First-principles data

Compound, Symmetry, Functional, Result
NiYSe, "Amm2, orthorhombic", GGA-PBEsol, average volume per atom 18 Å^3/atom
MgMnGe2O6, "P21/c, monoclinic", r2SCAN+U, electron occupation of the 3d subshell per manganese atom 5.2; occupied Mn 3d band center relative to the valence band maximum -2.17 eV; electron occupation of the 4s subshell per germanium atom 0.5; occupied Ge 4s band center relative to the valence band maximum -8.92 eV; electron occupation of the 4p subshell per germanium atom 1.0; occupied Ge 4p band center relative to the valence band maximum -5.80 eV
Sn5Se7, "C2/m, monoclinic", r²SCAN, enthalpy of formation -0.4 eV per atom
Zn2V3O8, "P63mc, hexagonal", r2SCAN+U, "B/G 2.82; longitudinal sound velocity 6.95 km/s; speed of sound (transverse waves) 3.41 km/s; mean acoustic wave velocity 3.83 km/s; Θ_D 520 K; κ_L,min 1.6 W m⁻¹ K⁻¹"